Ga2In2As3Sb in Pmm2, Ge_Ga (next to 4 As), 1 in 8 by DFT (r2SCAN) => lattice parameter a 4.278 Å, lattice parameter b 8.484 Å, cell length c 6.022 Å, change in average atomic volume 1.076 %
Bi2AgSe3Cl in P2_1/m, O_Cl, in the growth that favours it most by r2SCAN+rVV10 with HSE06 band edges => ΔHf (EF = E_VBM + Eg/2) 1.34 eV
Nd2(C2O4)3·6H2O in P-1 by r2SCAN+rVV10 => me* along a 5.5 m_e
Zn4Pd4Hf3 in Immm by DFT (r2SCAN) => total DOS at the Fermi energy calculated with SOC 0.60 per eV per atom
SiP (silicon monophosphide) in P-3m1 by r2SCAN+D3(BJ) => ρ 2.402 g/cc, ⟨dNN⟩ 2.256 Å, lattice parameter a 3.520 Å, cell length c 7.610 Å, shortest distance between silicon and a neighbouring atom 2.256 Å; vs lab value: SiP (Cmc21): density = 2.4 g/cm³ (powder)
AgCoHf4 in P4/mmm by DFT (r2SCAN) (remark: metallic, and in good metals electrons carry most of the heat) => Pugh's ductility index (B/G) 1.97, longitudinal acoustic velocity 4.05 km s⁻¹, transverse sound velocity 2.23 km s⁻¹, average acoustic velocity 2.49 km s⁻¹, Debye temperature (ΘD) 277 K, κL,min 0.66 W/m·K
CaCs2F4 in I4/mmm, neutral v_F, site 4e at 0 0 0.15, F-rich by DFT (r2SCAN) => ΔEf without atomic relaxation 6.58 eV, change in net magnetic moment 1 μ_B
Mo3Ti5 in Pmm2 by DFT (r2SCAN) => (ρλ)_max (worst transport axis) 12.6 ×10⁻¹⁶ Ω m²